Calculated properties

- KMg<sub>2</sub>FeAlSi<sub>3</sub>O<sub>12</sub> (P1, no. 1): r2SCAN+U energy above hull 33 meV/atom, density 3.05 g/cm³
- AgIr(SO4)2 (C2/m): r2SCAN+rVV10 shear modulus 27 GPa, Young's modulus 72 GPa
- Co<sub>2</sub>Si/AlP(001): r2SCAN with HSE06 band edges (remark: this method failed a lab check: a barrier's change between two contacts on one III–V crystal; this method failed a lab check: a barrier's change between two nitrides or other such compounds on Si or Ge) electron barrier 0.77 eV, hole barrier 1.48 eV
- ZnInF4 (P1): r2SCAN electronic permittivity 3.19, ionic permittivity 12.7, refractive index 1.79, birefringence 0.203, reflectance below the gap 0.080, electronic polarisability 7.51 Å³ per formula unit
- ordered Sn<sub>0.75</sub>Ge<sub>0.25</sub>Te (R3m, no. 160): r2SCAN+rVV10 electrons per atom (filled shells, Sn 5s) 1.9, band centre from the valence band top (filled shells, Sn 5s) -6.57 eV, electrons per atom (filled shells, Sn 5p) 2.0, electrons per atom (filled shells, Ge 4s) 1.9, band centre from the valence band top (filled shells, Ge 4s) -7.80 eV, electrons per atom (filled shells, Ge 4p) 2.2
- Nb<sub>3</sub>Si<sub>2</sub> (P4/mbm, no. 127): mBEEF calculated band gap 0.00 eV
- C<sub>8</sub>H<sub>6</sub>Br<sub>2</sub>HgN<sub>4</sub> (P2<sub>1</sub>/c, no. 14): r2SCAN+rVV10 shear modulus 5.7 GPa, Young's modulus 15.2 GPa, Poisson ratio 0.32, density 3.20 g/cm³, hydrostatic bulk modulus 13.4 GPa, universal anisotropy index 4.6
- monoclinic Li₃Sc₂USe₆ (C2/m): r2SCAN energy above hull 21 meV/atom, cohesive energy 4.52 eV/atom, density 5.17 g/cm³, formation energy with spin-orbit coupling -1.723 eV/atom
- Sc<sub>2</sub>Mn<sub>3</sub>Al (C2, no. 5): r2SCAN density 4.42 g/cm³, energy above competing phases 11 meV/atom, cohesive energy 3.82 eV/atom, states at Fermi level 0.97 per eV per atom
- TiTa<sub>2</sub>Te<sub>4</sub> (C2/m, no. 12): r2SCAN states at the Fermi level per eV per atom of its element (Ti 3d) 0.60, states at the Fermi level per eV per atom of its element (Ta 5d) 0.68, states at the Fermi level per eV per atom of its element (Te 5s) 0.005, states at the Fermi level per eV per atom of its element (Te 5p) 0.14
- In<sub>2</sub>WO<sub>7</sub> (C2/c, no. 15): r2SCAN+rVV10 formation energy -1.83 eV/atom
- GdNpCl<sub>6</sub> (C2, no. 5): HSE06 calculated least direct gap 3.65 eV
- TlYbI<sub>3</sub> (Cmcm, no. 63): r2SCAN+rVV10 energy above hull 0.0 meV/atom, cohesive energy 3.13 eV/atom, density 6.55 g/cm³, formation energy with spin-orbit coupling -1.273 eV/atom
- Ca<sub>2</sub>ZnAsN (P2<sub>1</sub>/m, no. 11): HSE06 volume 19.8 Å³/atom
- Ge<sub>2</sub>SiO<sub>6</sub> (C2/c, no. 15), Al dopant on a Si site: r2SCAN with HSE06 band edges (remark: further charges may be stable) transition level above valence band (0/-1) 2.37 eV, transition level below conduction band (0/-1) 3.53 eV
- BaSiO<sub>3</sub> (P-1, no. 2): r2SCAN shifted to the HSE06 gap refractive index at 589 nm (at 33° from b) 1.68, refractive index at 589 nm (nearly perpendicular to the ab plane) 1.68, refractive index at 589 nm (at 48° from a) 1.69